r2SCAN shifted to the HSE06 gap + SOC gives SrAu2SiTe4 (I222) a static refractive index n(0) of 3.09, a clamped-ion dielectric permittivity ε(∞) of 9.57, a n(589 nm) of 3.75, a long-wavelength Δn of 0.423, a birefringence at a wavelength of 589 nm of 0.826 and an optical absorption edge at 1 μm⁻¹ (direct transitions only) of 1.55 eV.

r2SCAN shifted to the HSE06 gap gives trigonal SrCa2Sc6O12 (P-3, No. 147) a static refractive index n(0) of 1.98, a clamped-ion dielectric permittivity ε(∞) of 3.91, a n(589 nm) of 2.02, a long-wavelength Δn of 0.032, a birefringence at a wavelength of 589 nm of 0.034 and a ν_d of 39.

r2SCAN+rVV10 shifted to the HSE06 gap predicts that monoclinic La4Te3S4 (C2/m, No. 12) has a static refractive index n(0) of 2.61, a clamped-ion dielectric permittivity ε(∞) of 6.84, a n(589 nm) of 2.95, a long-wavelength Δn of 0.316, a birefringence at a wavelength of 589 nm of 0.661 and an optical absorption edge at 1 μm⁻¹ (direct transitions only) of 2.48 eV.

r2SCAN+rVV10 shifted to the HSE06 gap gives KPaP2 (R-3m) a static refractive index n(0) of 2.99, a clamped-ion dielectric permittivity ε(∞) of 8.91, a n(589 nm) of 3.97, a long-wavelength Δn of 0.672, a birefringence at a wavelength of 589 nm of 1.414 and an optical absorption edge at 1 μm⁻¹ (direct transitions only) of 2.17 eV.

r2SCAN+rVV10 shifted to the HSE06 gap predicts that KSn2Se4 (Cm) has a static refractive index n(0) of 2.47, a clamped-ion dielectric permittivity ε(∞) of 6.09, a n(589 nm) of 2.76, a long-wavelength Δn of 0.078, a birefringence at a wavelength of 589 nm of 0.079 and an optical absorption edge at 1 μm⁻¹ (direct transitions only) of 2.29 eV.

r2SCAN+rVV10 shifted to the HSE06 gap gives monoclinic NpHI6 (C2/m, No. 12) a static refractive index n(0) of 2.73, a clamped-ion dielectric permittivity ε(∞) of 7.43, a n(589 nm) of 2.20, a long-wavelength Δn of 0.687, a birefringence at a wavelength of 589 nm of 0.247 and an optical absorption edge at 1 μm⁻¹ (direct transitions only) of 0.61 eV.

r2SCAN+rVV10 shifted to the HSE06 gap predicts that tetragonal Tl2OsBr6 (I4/mmm, No. 139) has a static refractive index n(0) of 2.36, a clamped-ion dielectric permittivity ε(∞) of 5.57, a n(589 nm) of 2.62, a long-wavelength Δn of 0.146, a birefringence at a wavelength of 589 nm of 0.221 and an optical absorption edge at 1 μm⁻¹ (direct transitions only) of 1.57 eV.

r2SCAN+U shifted to the HSE06 gap gives monoclinic SrVSiO5 (C2/c, No. 15) a static refractive index n(0) of 2.01, a clamped-ion dielectric permittivity ε(∞) of 4.03, a n(589 nm) of 2.10, a long-wavelength Δn of 0.322, a birefringence at a wavelength of 589 nm of 0.415 and an optical absorption edge at 1 μm⁻¹ (direct transitions only) of 2.60 eV.

r2SCAN shifted to the HSE06 gap gives monoclinic KLiTlF5 (C2/c, No. 15) a static refractive index n(0) of 1.46, a clamped-ion dielectric permittivity ε(∞) of 2.14, a n(589 nm) of 1.48, a long-wavelength Δn of 0.022, a birefringence at a wavelength of 589 nm of 0.024 and a ν_d of 49.

r2SCAN shifted to the HSE06 gap predicts that Mg2InNpO6 (R3) has a static refractive index n(0) of 1.96, a clamped-ion dielectric permittivity ε(∞) of 3.85, a n(589 nm) of 2.00, a long-wavelength Δn of 0.021, a birefringence at a wavelength of 589 nm of 0.023 and a ν_d of 28.

r2SCAN+U shifted to the HSE06 gap gives triclinic Co2Fe3Sb(PO4)6 (P1, No. 1) a static refractive index n(0) of 1.76, a clamped-ion dielectric permittivity ε(∞) of 3.09, a n(589 nm) of 1.80, a long-wavelength Δn of 0.016, a birefringence at a wavelength of 589 nm of 0.012 and a ν_d of 25.

r2SCAN shifted to the HSE06 gap predicts that orthorhombic CaMg3O4 (Pmmm, No. 47) has a static refractive index n(0) of 1.75, a clamped-ion dielectric permittivity ε(∞) of 3.07, a n(589 nm) of 1.77, a long-wavelength Δn of 0.014, a birefringence at a wavelength of 589 nm of 0.014 and a ν_d of 54.

r2SCAN shifted to the HSE06 gap gives monoclinic K2Zn2Mo3O12 (P21/c, No. 14) a static refractive index n(0) of 1.87, a clamped-ion dielectric permittivity ε(∞) of 3.49, a n(589 nm) of 1.91, a long-wavelength Δn of 0.023, a birefringence at a wavelength of 589 nm of 0.026 and a ν_d of 30.

r2SCAN+U shifted to the HSE06 gap predicts that Ba2NiTe3O12 (R-3m) has a static refractive index n(0) of 1.92, a clamped-ion dielectric permittivity ε(∞) of 3.67, a n(589 nm) of 1.96, a long-wavelength Δn of 0.063, a birefringence at a wavelength of 589 nm of 0.071 and a ν_d of 27.

r2SCAN shifted to the HSE06 gap gives rhombohedral CeZnAsN (R-3m, No. 166) a static refractive index n(0) of 3.83, a clamped-ion dielectric permittivity ε(∞) of 14.7, a n(589 nm) of 4.25, a long-wavelength Δn of 0.334, a birefringence at a wavelength of 589 nm of 0.642 and an optical absorption edge at 1 μm⁻¹ (direct transitions only) of 1.14 eV.

r2SCAN shifted to the HSE06 gap gives triclinic NaEu(SeO4)2 (P-1, No. 2) a static refractive index n(0) of 1.76, a clamped-ion dielectric permittivity ε(∞) of 3.09, a n(589 nm) of 1.81, a long-wavelength Δn of 0.061, a birefringence at a wavelength of 589 nm of 0.074 and a ν_d of 11.

r2SCAN shifted to the HSE06 gap + SOC predicts that monoclinic C10H12I4N2Pb (P21/c, No. 14) has a static refractive index n(0) of 2.18, a clamped-ion dielectric permittivity ε(∞) of 4.75, a n(589 nm) of 2.49, a long-wavelength Δn of 0.056, a birefringence at a wavelength of 589 nm of 0.065 and an optical absorption edge at 1 μm⁻¹ (direct transitions only) of 1.81 eV.

r2SCAN+U shifted to the HSE06 gap gives trigonal CoRuAsO6 (P-31c, No. 163) a static refractive index n(0) of 2.57, a clamped-ion dielectric permittivity ε(∞) of 6.62, a n(589 nm) of 3.16, a long-wavelength Δn of 0.360, a birefringence at a wavelength of 589 nm of 0.731 and an optical absorption edge at 1 μm⁻¹ (direct transitions only) of 1.99 eV.

r2SCAN shifted to the HSE06 gap gives kesterite Ag2ZnGeS4 (I-4, No. 82) a static refractive index n(0) of 2.47, a clamped-ion dielectric permittivity ε(∞) of 6.10, a n(589 nm) of 2.69, a long-wavelength Δn of 0.049, a birefringence at a wavelength of 589 nm of 0.005 and an optical absorption edge at 1 μm⁻¹ (direct transitions only) of 2.28 eV.

r2SCAN shifted to the HSE06 gap predicts that KYbP2O7·2H2O (P21/c) has a static refractive index n(0) of 1.51, a clamped-ion dielectric permittivity ε(∞) of 2.28, a n(589 nm) of 1.52, a long-wavelength Δn of 0.017, a birefringence at a wavelength of 589 nm of 0.018 and a ν_d of 94.

r2SCAN+rVV10 shifted to the HSE06 gap predicts that monoclinic Cs2Mg2SnTe4 (C2/m, No. 12) has a static refractive index n(0) of 2.59, a clamped-ion dielectric permittivity ε(∞) of 6.72, a n(589 nm) of 2.97, a long-wavelength Δn of 0.116, a birefringence at a wavelength of 589 nm of 0.174 and an optical absorption edge at 1 μm⁻¹ (direct transitions only) of 2.35 eV.

r2SCAN shifted to the HSE06 gap gives cubic barium gadolinium tantalate (Fm-3m, No. 225) a static refractive index n(0) of 2.02, a clamped-ion dielectric permittivity ε(∞) of 4.06, a n(589 nm) of 2.06, a ν_d of 36, an optical absorption edge at 1 μm⁻¹ (direct transitions only) of 4.91 eV and a theoretical E_onset − E_g of 0.04 eV.

r2SCAN+rVV10 shifted to the HSE06 gap gives rhombohedral CoSc7Br12 (R-3, No. 148) a static refractive index n(0) of 2.76, a clamped-ion dielectric permittivity ε(∞) of 7.61, a n(589 nm) of 2.16, a long-wavelength Δn of 0.601, a birefringence at a wavelength of 589 nm of 0.037 and an optical absorption edge at 1 μm⁻¹ (direct transitions only) of 0.69 eV.

r2SCAN+U shifted to the HSE06 gap gives Mn(SO4)Cl (C2/c) a static refractive index n(0) of 1.92, a clamped-ion dielectric permittivity ε(∞) of 3.70, a n(589 nm) of 2.04, a long-wavelength Δn of 0.376, a birefringence at a wavelength of 589 nm of 0.504 and an optical absorption edge at 1 μm⁻¹ (direct transitions only) of 2.66 eV.